DFT results

r2SCAN predicts that AlPd2MgLa in P4/nmm has an energy above the ground-state hull of 18 meV/atom, an energy of cohesion of 4.26 eV/atom, an electronic DOS g(EF) of 0.59 per eV per atom, a band value of the electronic specific heat coefficient of 6.95 mJ/(mol K²) and a crystallographic density Dx of 6.45 g/cm³.

PBEsol gives TiAgAl2 in P-6m2 a S_298.15 of 118.28 J/(mol K).

r2SCAN predicts that Ga2Pt8As in P4/mmm has an energy above the ground-state hull of 21 meV/atom, an energy of cohesion of 5.32 eV/atom, an electronic DOS g(EF) of 0.48 per eV per atom, a band value of the electronic specific heat coefficient of 12.3 mJ/(mol K²), a crystallographic density Dx of 17.34 g/cm³ and a ΔEf with SOC of -0.374 eV/atom.

r2SCAN gives CuRhBaSb2 in P4/nmm an energy above the ground-state hull of 24 meV/atom, an energy of cohesion of 3.98 eV/atom, an electronic DOS g(EF) of 0.45 per eV per atom, a band value of the electronic specific heat coefficient of 5.25 mJ/(mol K²), a crystallographic density Dx of 7.73 g/cm³ and a ΔEf with SOC of -0.687 eV/atom.

r2SCAN predicts that Sn2Ag3La2 in C2/m has an energy above the ground-state hull of 110 meV/atom, an energy of cohesion of 3.79 eV/atom, an electronic DOS g(EF) of 0.55 per eV per atom, a band value of the electronic specific heat coefficient of 9.10 mJ/(mol K²), a crystallographic density Dx of 7.84 g/cm³ and a ΔEf with SOC of -0.511 eV/atom.

r2SCAN predicts that Pb3Pt3GdCe2 in Amm2 has an energy above the ground-state hull of 4 meV/atom, an energy of cohesion of 5.10 eV/atom, an electronic DOS g(EF) of 0.41 per eV per atom, a band value of the electronic specific heat coefficient of 8.64 mJ/(mol K²), a crystallographic density Dx of 12.69 g/cm³ and a ΔEf with SOC of -0.919 eV/atom.

r2SCAN gives CaBO2(OH) in P21/c a heat capacity Cv at 50 K of 10.8 J/(mol K), a heat capacity Cv at 100 K of 35.4 J/(mol K), a heat capacity Cv at 200 K of 66.0 J/(mol K), a heat capacity Cv at 298 K of 84.6 J/(mol K), a heat capacity Cv at 600 K of 115.8 J/(mol K) and a heat capacity Cv at 1000 K of 132.6 J/(mol K).

r2SCAN gives Au4Ti3 in I4/mmm an energy above the ground-state hull of 8 meV/atom, an energy of cohesion of 4.44 eV/atom, an electronic DOS g(EF) of 0.49 per eV per atom, a band value of the electronic specific heat coefficient of 8.12 mJ/(mol K²), a crystallographic density Dx of 13.11 g/cm³ and a ΔEf with SOC of -0.505 eV/atom.